Simulation summary

With PBEsol, we obtain for Sc3RuGa2Al3 in P-62m a volume of the conventional unit cell of 155.5 Å³ and a number of formula units Z of 1.

With PET-OMAD-S (machine-learned potential), we obtain for tetragonal β-Bi2O3 a conventional cell volume of 334.4 Å³ and a number of formula units Z of 4.

With PBEsol, we obtain for SnGe4STe4 in Cm a volume of the unit cell of 512.3 Å³ and a number of atoms in the cell of 20.

Calculations on BaPdZn3 in I4mm with HSE06 yield a unit cell volume (Z = 2) of 222.2 Å³ and a volume per atom of 22.22 Å³.

Calculations on Mg4Cu4As3P in I4mm with HISS yield a cell volume of 387.0 Å³ and a number of formula units Z of 2.

With PET-OMAD-S (machine-learned potential), we obtain for ZrPdSb in Pnma a cell volume of 230.5 Å³ and a number of formula units Z of 4.

With PBEsol, we obtain for Be2Zr in Cmmm a unit cell volume (6 atoms) of 79.98 Å³ and a volume per atom of 13.33 Å³.

With Hartree-Fock, we obtain for Ga2Al3As3Sb2 in Imm2 a unit-cell volume of 525.6 Å³ and a number of formula units Z of 2.

With r2SCAN+D3(BJ), we obtain for SrGaAlSe4 in P4/nbm a volume of the conventional unit cell (Z = 2) of 369.9 Å³.

Calculations on RbCuO in I4/mmm with PET-OMAD-S (machine-learned potential) yield a conventional cell volume (24 atoms) of 513.3 Å³.

Calculations on TaNb3As2Sb2 in Cm with PET-OMAD-S (machine-learned potential) yield a cell volume V of 303.3 Å³ and a number of formula units Z of 2.

With r2SCAN, we obtain for Sc2PuS4 in Cmcm a unit-cell volume (Z = 4) of 581.3 Å³.

Calculations on Ta2O5 in I-4 with PBEsol yield a unit cell volume (70 atoms) of 956.9 Å³ and a volume per atom of 13.67 Å³.

With PBE, we obtain for La2TiScO6 in P4/mmm a conventional cell volume of 129.6 Å³ and a number of formula units Z of 1.

With r2SCAN+rVV10, we obtain for 3R-MoS2 in R3m a unit-cell volume (hexagonal axes, Z = 3) of 162.3 Å³ and a volume per atom of 18.03 Å³.

Calculations on CaFeO2 in P4/mmm with PW91+U (remark: doubtful) yield a cell volume of 51.01 Å³ and a number of atoms in the cell of 4.